Simulation summary

Hf$_8$C$_3$N$_2$ [R$\bar{3}$m, no. 166] | DFT-r2SCAN | shear elastic modulus 102 GPa | E-modulus 259 GPa
ZrTeSe$_4$ [C2/m, no. 12], +1.5% biaxial strain parallel to (100) | GW (G₀W₀@r2SCAN) | calculated band gap 0.99 eV
LaTcSi [P4/nmm, no. 129] | DFT-r2SCAN | free-carrier plasma energy without interband screening 2.54 eV | lowest unscreened intraband plasma energy over electric-field directions 2.43 eV | energy of the lowest-lying plasmon 15.22 eV | solar energy absorption of an opaque layer 49 % | luminous transmittance T$_{lum}$ for a 10 nm thin film 30 % | width of the hyperbolic region 0.00 eV
monoclinic Bi$_2$Se$_3$O$_{10}$(110)/tetragonal Ga$_2$AsP(100) [zincblende (110)] | r2SCAN+rVV10 with HSE06 band edges | valence band offset (film relative to the substrate) -2.72 eV
C$_5$H$_7$Cl$_2$NO$_2$ [P2$_1$/c, no. 14] | r2SCAN+rVV10 | electron effective mass 3.90 m₀
Ti$_3$NiIr$_2$ZnAl$_2$ [Amm2, no. 38] | DFT-r2SCAN | calculated E$_g$^SOC 0.00 eV
Ti$_4$Ta$_2$Ga$_3$C$_3$ [C2/c, no. 15] | DFT-r2SCAN | plasma energy 3.04 eV | Fermi-surface rms average of v$_F$ 3.77 ×10⁵ m/s | electrical resistivity times electron MFP 22.1 ×10⁻¹⁶ Ω m² | lowest Drude plasma frequency 2.94 eV | plasma frequency along the direction where it is highest 3.10 eV | ρλ product along the best axis 19.7 ×10⁻¹⁶ Ω m²
FeRu$_2$Ir$_9$ [P4/mmm, no. 123] | DFT-r2SCAN | bulk modulus B 345 GPa
HfP$_2$S$_6$ [Fdd2, no. 43], electron carriers | HSE06 + SOC | S (600 K, doping 1e+18 cm⁻³) -704 μV/K | S (600 K, doping 1e+19 cm⁻³) -505 μV/K | S (600 K, doping 1e+20 cm⁻³) -308 μV/K | S (600 K, doping 1e+21 cm⁻³) -117 μV/K
CrPSeS$_3$ [C2/m, no. 12] | r2SCAN+rVV10 | largest on-site spin moment (sphere-integrated) 2.72 μB
Ag$_4$CaAs$_2$ [R$\bar{3}$m, no. 166] | DFT (LDA) | formation energy per atom -0.32 eV/atom
RbP$_3$O$_8$ [P$\bar{3}$, no. 147] | DFT-HSE06 | calculated direct gap E$_g$^dir 7.35 eV | calculated E$_g$^SOC 7.21 eV
Mn$_2$ScO$_6$ [P$\bar{3}$1m, no. 162] | r2SCAN+U | 450 nm reflectance 23 % | 550 nm reflectance 19 % | 633 nm reflectance 17 % | 650 nm reflectance 17 %
F-43m ZnSe(110) on Fm-3m ThO2(110) | r2SCAN+rVV10 with HSE06 band edges | valence band offset (film relative to the substrate) 2.39 eV | conduction band offset (film relative to the substrate) -1.30 eV
PdAg4Sn [C2/m], (010) surface, 8.5 Å film | r2SCAN+SOC | work function 4.47 eV
C$_7$H$_7$NO$_5$U [P$\bar{1}$, no. 2], (01$\bar{2}$) surface, outermost layer H (out of O$_2$H$_3$), subsurface O$_2$H$_2$ (out of O$_2$H$_3$) and C, from the bulk band edges | DFT-HSE06 | surface ionization potential 7.26 eV
MgZr2 [I4/mmm] | DFT-r2SCAN | ρλ product along the least favorable axis 28.2 ×10⁻¹⁶ Ω m²
chalcopyrite zinc germanium arsenide [I$\bar{4}$2d, no. 122] | derived from HSE06 and from an estimate of the branch point (r2SCAN) | shifted CNL position E$_{CNL}$ − E$_C$ -0.858 eV
RaFeN$_3$ [Cmcm, no. 63] | r2SCAN shifted to the HSE06 gap | calculated optical absorption onset relative to E$_g$ 0.13 eV | absorption threshold for vertical transitions at α = 10 μm⁻¹ 2.37 eV | α at 589 nm (direct transitions only) 5.7 per μm | ideal solar cell efficiency η (thickness L = 0.5 μm, direct absorption) 23.0 %
Au$_4$I$_3$Cl [Cmm2, no. 35] | r2SCAN + SOC | SOC-induced valence-band spin splitting 0.00 meV | spin-orbit-induced spin splitting in the conduction band 9 meV | conduction band spin splitting parameter α$_c$ 0.24 eV Å
a-FeNbB (atomic ratio Fe:Nb:B = 77:10:13) | DFT-r2SCAN (remark: a learned potential made the glass; this method failed its lab check) | vibrational contribution to the thermal conductivity at room temperature 0.85 W/m-K
RbSrInO$_3$ [Cmcm, no. 63] | DFT-r2SCAN | size of the Sr NMR quadrupolar coupling C$_Q$ 20.3 MHz | position of the highest-frequency peak in the strontium NQR spectrum 3.35 MHz | principal EFG component V$_{zz}$ at the In site -4.33 ×10²¹ V/m² | η$_Q$(In) 0.92 | size of the In NMR quadrupolar coupling C$_Q$ 80.8 MHz | position of the highest-frequency peak in the indium NQR spectrum 12.5 MHz
Cs$_2$ZnVS$_4$ [Fddd, no. 70] | r2SCAN+rVV10 | electron effective mass 15.00 m₀
tetragonal CdSnAs$_2$(110)/cubic CuI(110) | r2SCAN+rVV10 with dielectric-dependent hybrid r2SCAN band edges (remark: not checked against measurements) | valence band offset (film relative to the substrate) 0.47 eV | conduction band offset (film relative to the substrate) -2.28 eV